First-principles data

According to r²SCAN, KRhBeH6 in P312 has a hole mass (in the ab plane) of 0.75 m_e and a hole mass (along c) of 3.9 m_e.
At the r²SCAN+rVV10 level, Cs4Ca3Cl10 in I4/mmm shows a hole mass (in the ab plane) of 4.2 m_e and a hole mass (along c) of 15 m_e.
According to r²SCAN, LiCr5S8 in Cm has a hole mass (along b) of 4.0 m_e and a hole mass (at 2° from a) of 16 m_e.
At the r²SCAN+rVV10 level, C8H12I2 in C2/c shows a hole mass (at 2° from the normal to the bc plane) of 1.8 m_e, a hole mass (along b) of 2.5 m_e and a hole mass (at 2° from c) of 8.8 m_e.
At the r²SCAN level, Sr3P14 in P21/c shows a hole mass (at 8° from the normal to the bc plane) of 1.8 m_e, a hole mass (at 8° from c) of 2.8 m_e and a hole mass (along b) of 2.9 m_e.
At the r²SCAN level, Bi2TaO5F in Pca21 shows a hole mass (along c) of 1.6 m_e and a hole mass (along a) of 2.1 m_e.
At the r²SCAN+rVV10 level, Cs2HfCl8 in C2/m shows a hole mass (along b) of 1.4 m_e, a hole mass (at 20° from the normal to the bc plane) of 5.0 m_e and a hole mass (at 20° from c) of 23 m_e.
According to r²SCAN+U+rVV10, Cs2MnCl4F2 in I4/mmm has a hole mass (in the ab plane) of 1.0 m_e.
According to r²SCAN+U, Li3Ni4O8 in C2/m has a hole mass (at 17° from a) of 0.83 m_e, a hole mass (along b) of 1.9 m_e and a hole mass (at 17° from the normal to the ab plane) of 2.9 m_e.
At the r²SCAN level, Rb2ThUN4 in P2/m shows a hole mass (at 18° from [10−1]) of 0.44 m_e, a hole mass (along b) of 2.9 m_e and a hole mass (at 11° from [101]) of 4.4 m_e.
According to r²SCAN, Na4BeH6 in Cc has a hole mass (at 9° from [10−1]) of 2.0 m_e, a hole mass (along b) of 3.1 m_e and a hole mass (at 8° from [101]) of 3.3 m_e.
According to r²SCAN+U, Sr10Fe5WMo4O30 in P-1 has a hole mass (along b) of 1.5 m_e.
According to r²SCAN+rVV10, hydrazine borane (BN2H7) has a hole mass (along a) of 4.1 m_e, a hole mass (along c) of 8.6 m_e and a hole mass (along b) of 8.9 m_e.
At the r²SCAN+rVV10 level, C7H8N2O8 in P-1 shows a hole mass (at 11° from b) of 5.2 m_e, a hole mass (at 16° from [10−1]) of 12 m_e and a hole mass (at 34° from [111]) of 48 m_e.
According to r²SCAN+rVV10, LiBiSnTe3 in P3m1 has a hole mass (in the ab plane) of 0.32 m_e and a hole mass (along c) of 0.41 m_e.
According to r²SCAN+rVV10, K3Pm2TbTe6 in C2/m has a hole mass (along b) of 0.39 m_e, a hole mass (along a) of 0.39 m_e and a hole mass (normal to the ab plane) of 2.1 m_e.
At the r²SCAN level, Re3HS4 in C2/m shows a hole mass (at 8° from [10−1]) of 2.5 m_e, a hole mass (along b) of 2.8 m_e and a hole mass (at 19° from [101]) of 4.0 m_e.
At the r²SCAN+rVV10 level, CsNaSiS3 in P-1 shows a hole mass (at 6° from [11−1]) of 2.0 m_e, a hole mass (at 20° from [1−1−1]) of 3.5 m_e and a hole mass (at 18° from [101]) of 11 m_e.
According to r²SCAN, NaB3SeO7 in P21/c has a hole mass (at 5° from the normal to the ab plane) of 2.3 m_e and a hole mass (at 5° from a) of 13 m_e.
According to r²SCAN, Li5S2Cl in P21/c has a hole mass (at 5° from a) of 1.4 m_e, a hole mass (at 5° from the normal to the ab plane) of 3.0 m_e and a hole mass (along b) of 5.6 m_e.
According to r²SCAN+rVV10, K3PrAc2Se6 in C2/m has a hole mass (at 18° from [10−1]) of 2.8 m_e and a hole mass (across that direction) of 1.2 m_e.
At the r²SCAN level, PbCd4O5 in I4/m shows a hole mass (in the ab plane) of 7.8 m_e and a hole mass (along c) of 0.21 m_e.
According to r²SCAN, CaSn(SO4)2 in P-3m1 has a hole mass (in the ab plane) of 2.9 m_e and a hole mass (along c) of 11 m_e.
At the r²SCAN+U level, LiAc4Ti3O12 in P-1 shows a hole mass (at 2° from [110]) of 2.2 m_e and a hole mass (at 3° from [1−10]) of 6.7 m_e.
At the r²SCAN level, MnV2S4 in C2/m shows a hole mass (at 12° from the normal to the ab plane) of 0.62 m_e, a hole mass (along b) of 1.4 m_e and a hole mass (at 12° from a) of 1.6 m_e.
At the r²SCAN+rVV10 level, C13H16N4O3 in P-1 shows a hole mass (at 14° from a) of 17 m_e and a hole mass (at 10° from the normal to the ab plane) of 28 m_e.
According to r²SCAN+rVV10, Tl2BaSnTe4 in I-42m has a hole mass (in the ab plane) of 0.31 m_e and a hole mass (along c) of 2.4 m_e.
At the r²SCAN+rVV10 level, BaSmAuTe3 in Cmcm shows a hole mass (along a) of 0.18 m_e, a hole mass (along c) of 0.71 m_e and a hole mass (along b) of 0.74 m_e.
At the r²SCAN level, AuAsF6 in C2/c shows a hole mass (along b) of 11 m_e, a hole mass (at 11° from [10−1]) of 12 m_e and a hole mass (at 12° from [101]) of 31 m_e.
According to r²SCAN, LiNbTeO6 in R3 has a hole mass (in the ab plane) of 4.8 m_e and a hole mass (along c) of 3.0 m_e.
According to r²SCAN+rVV10, C6H14Cl4N2Pd in P-1 has a hole mass (along a) of 5.1 m_e.
At the r²SCAN+U level, Cr(SeO3)F in P-1 shows a hole mass (at 20° from the normal to the ab plane) of 3.4 m_e, a hole mass (at 19° from [11−1]) of 7.4 m_e and a hole mass (at 11° from a) of 14 m_e.